Simulation summary

crystal  space group  system  functional  remark  result
MgNiAl  #74  -  r2SCAN  -  energy above the convex hull 75 meV atom⁻¹; cohesive energy Ec 3.69 eV atom⁻¹; DOS(EF) 0.31 per eV per atom; band-structure Sommerfeld coefficient γ_band 2.22 mJ/(mol K²); density 4.16 g/cm^3
tetragonal MnCuAs  P4/nmm  -  r2SCAN  -  energy above the convex hull 54 meV atom⁻¹; cohesive energy Ec 3.57 eV atom⁻¹; DOS(EF) 0.13 per eV per atom; band-structure Sommerfeld coefficient γ_band 0.93 mJ/(mol K²); density 7.09 g/cm^3
CaNiCN  -  (100) slab, slab thickness of about 9 Å, surface indexed in the ordered cell  PBEsol+DMFT  -  coefficient of the T-linear term in the electronic heat capacity 2.664 mJ/(mol K²)
VFeCu  Cmcm  -  r2SCAN  -  energy above the convex hull 128 meV atom⁻¹; cohesive energy Ec 4.36 eV atom⁻¹; DOS(EF) 0.58 per eV per atom; band-structure Sommerfeld coefficient γ_band 4.11 mJ/(mol K²); density 7.64 g/cm^3
EuPdSi3  #107  -  r2SCAN  -  energy above the convex hull 7 meV atom⁻¹; cohesive energy Ec 4.67 eV atom⁻¹; DOS(EF) 0.45 per eV per atom; band-structure Sommerfeld coefficient γ_band 5.30 mJ/(mol K²); density 6.35 g/cm^3
Cu5GaO3S  #14  -  PET-MAD, harmonic, at constant volume, on a structure that the potential relaxed and DFT didn't  -  harmonic vibrational heat capacity at T = 298 K using a machine-learning force field (MLFF) 209 J/(mol K)
TaRhCuGa  #216  -  PBEsol+DMFT  doubtful: the average over energy may be far from the value at the Fermi level itself, and can even change the other way  coefficient of the T-linear term in the electronic heat capacity 1.796 mJ/(mol K²)
RbSbTeO6  #74  element: Rb  r²SCAN, harmonic, at constant volume  -  constant-volume heat capacity at 298 K (r2SCAN, harmonic approximation) 168.3 J/(mol K)
ScTiPdPt  #216  -  r2SCAN  -  energy above the convex hull 106 meV atom⁻¹; cohesive energy Ec 5.50 eV atom⁻¹; DOS(EF) 1.00 per eV per atom; band-structure Sommerfeld coefficient γ_band 9.44 mJ/(mol K²); density 9.80 g/cm^3; ΔEf with SOC -0.868 eV atom⁻¹
Sr2Zn3Al4Si  #115  -  r2SCAN  -  energy above the convex hull 45 meV atom⁻¹; cohesive energy Ec 3.00 eV atom⁻¹; DOS(EF) 0.28 per eV per atom; band-structure Sommerfeld coefficient γ_band 6.5 mJ/(mol K²); density 4.12 g/cm^3
BaRhGe3  #107  -  PBEsol+DMFT  -  coefficient of the T-linear term in the electronic heat capacity 4.345 mJ/(mol K²)
TaNi7  #187  -  PBEsol+DMFT  -  coefficient of the T-linear term in the electronic heat capacity 26.688 mJ/(mol K²)
BaSr2RuSb2O6  #156  -  PBEsol+DMFT  -  coefficient of the T-linear term in the electronic heat capacity 7.88 mJ/(mol K²)
Ti3Rh2Sn3  #189  -  r2SCAN  -  energy above the convex hull 81 meV atom⁻¹; cohesive energy Ec 4.88 eV atom⁻¹; DOS(EF) 0.67 per eV per atom; band-structure Sommerfeld coefficient γ_band 12.64 mJ/(mol K²); density 8.22 g/cm^3; ΔEf with SOC -0.537 eV atom⁻¹
PrZr2F11  Ibam  -  r2SCAN  -  phonon entropy Sph(50 K) 31 J/(mol K); phonon entropy Sph(100 K) 102 J/(mol K); phonon entropy Sph(200 K) 242 J/(mol K); phonon entropy Sph(298 K) 351 J/(mol K); phonon entropy Sph(600 K) 574 J/(mol K); phonon entropy Sph(1000 K) 748 J/(mol K)
Au2RuBr6  C2/c  -  r²SCAN+rVV10  -  energy above the convex hull 53 meV atom⁻¹; cohesive energy Ec 2.78 eV atom⁻¹; DOS(EF) 0.24 per eV per atom; band-structure Sommerfeld coefficient γ_band 5.04 mJ/(mol K²); density 6.41 g/cm^3; ΔEf with SOC -0.190 eV atom⁻¹
triclinic CaGe2O5  -  -  r2SCAN  -  constant-volume heat capacity at 50 K 14.4 J/(mol K); constant-volume heat capacity at 100 K 52.8 J/(mol K); constant-volume heat capacity at 200 K 112.0 J/(mol K); constant-volume heat capacity at 298 K 144.8 J/(mol K); constant-volume heat capacity at 600 K 181.6 J/(mol K); constant-volume heat capacity at 1000 K 192.8 J/(mol K)
PtPd3  #65  -  PBEsol+DMFT  -  coefficient of the T-linear term in the electronic heat capacity 15.628 mJ/(mol K²)
VSn2TaTe7Se  #6  -  PBEsol+DMFT  -  coefficient of the T-linear term in the electronic heat capacity 15.97 mJ/(mol K²)
Ni6Pt  #12  -  r2SCAN  -  energy above the convex hull 31 meV atom⁻¹; cohesive energy Ec 4.82 eV atom⁻¹; DOS(EF) 1.23 per eV per atom; band-structure Sommerfeld coefficient γ_band 20.23 mJ/(mol K²); density 11.42 g/cm^3; ΔEf with SOC -0.020 eV atom⁻¹
Fe3Ir  -  (100) film, about 8 Å thick ({0001} on the underlying hexagonal axes)  PBEsol+DMFT  -  coefficient of the T-linear term in the electronic heat capacity 50.36 mJ/(mol K²)
Ti2Cr2CN  Imma  -  PBEsol+DMFT  -  coefficient of the T-linear term in the electronic heat capacity 8.166 mJ/(mol K²)
Ti2TaMo  #216  -  r2SCAN  -  energy above the convex hull 56 meV atom⁻¹; cohesive energy Ec 5.78 eV atom⁻¹; DOS(EF) 0.99 per eV per atom; band-structure Sommerfeld coefficient γ_band 9.32 mJ/(mol K²); density 9.18 g/cm^3; ΔEf with SOC -0.045 eV atom⁻¹
Rb2Cu2ZrSe4  #12  -  r²SCAN+rVV10  -  energy above the convex hull 0.0 meV atom⁻¹; cohesive energy Ec 4.13 eV atom⁻¹; DOS(EF) 0.06 per eV per atom; band-structure Sommerfeld coefficient γ_band 1.26 mJ/(mol K²); density 5.39 g/cm^3